DFT results

Within DFT (r2SCAN), Hf3TaGa2 in Fmm2 is found to have an energy above the hull (EAH) of 19 meV/atom, a cohesive energy E_c of 5.89 eV per atom, an electronic density of states at the Fermi level N(E_F) of 0.63 per eV per atom, an unrenormalised electronic heat capacity coefficient of 8.94 mJ/(mol K²), a mass density of 12.64 g/cm³ and a ΔE_f with SOC of -0.441 eV per atom.
Within PBEsol+DMFT, TaCoSi in P42/mmc is found to have an electronic specific heat coefficient C_el/T of 5.727 mJ/(mol K²).
Within DFT (r2SCAN), HoRhGe2 in Immm is found to have an energy above the hull (EAH) of 0.0 meV/atom, an electronic density of states at the Fermi level N(E_F) of 0.24 per eV per atom, an unrenormalised electronic heat capacity coefficient of 2.28 mJ/(mol K²) and a mass density of 9.23 g/cm³.
Within DFT (r2SCAN), tetragonal Fe1 Rh5 Sc4 in P4/mmm, no. 123 is found to have an energy above the hull (EAH) of 28 meV/atom, a cohesive energy E_c of 5.68 eV per atom, an electronic density of states at the Fermi level N(E_F) of 0.33 per eV per atom, an unrenormalised electronic heat capacity coefficient of 7.7 mJ/(mol K²) and a mass density of 7.84 g/cm³.
Mg3Pd4Pt3P2 in Cmmm was studied in DFT (r2SCAN), where its energy above the hull (EAH) equals 81 meV/atom, its cohesive energy E_c equals 4.44 eV per atom, its electronic density of states at the Fermi level N(E_F) equals 0.29 per eV per atom, its unrenormalised electronic heat capacity coefficient equals 8.3 mJ/(mol K²), its mass density equals 9.40 g/cm³ and its ΔE_f with SOC equals -0.649 eV per atom.
the (110) cubic Fe2 In1 Nb1 surface in Fm-3m, no. 225 (4.3 Å thick) was studied in PBEsol+DMFT, where its electronic specific heat coefficient C_el/T equals 59.48 mJ/(mol K²).
tetragonal In2 Ir1 Rh1 in P4/mmm, no. 123 was studied in DFT (r2SCAN), where its energy above the hull (EAH) equals 52 meV/atom, its cohesive energy E_c equals 4.67 eV per atom, its electronic density of states at the Fermi level N(E_F) equals 0.43 per eV per atom, its unrenormalised electronic heat capacity coefficient equals 4.04 mJ/(mol K²), its mass density equals 13.12 g/cm³ and its ΔE_f with SOC equals -0.316 eV per atom.
Within DFT (r2SCAN), double perovskite Nd2MgTiO6 is found to have a vibrational entropy S_vib at T = 50 K of 12 J/(mol K), a vibrational entropy S_vib at T = 100 K of 46 J/(mol K), a vibrational entropy S_vib at T = 200 K of 124 J/(mol K), a vibrational entropy S_vib at T = 298 K of 194 J/(mol K), a vibrational entropy S_vib at T = 600 K of 346 J/(mol K) and a vibrational entropy S_vib at T = 1000 K of 468 J/(mol K).